DFT-r2SCAN predicts that La2Ag3Ga (Imm2) has an energy above the ground-state hull of 83 meV atom⁻¹, an E_coh of 3.57 eV/atom, a DOS(E_F) of 0.66 per eV per atom, a Sommerfeld constant without mass enhancement of 9.36 mJ/(mol K²) and a density ρ of 7.33 g/cm3.

PBEsol+DMFT predicts that MnRh2Ge4 (P4/mmm) has an electronic specific heat coefficient of 26.838 mJ/(mol K²).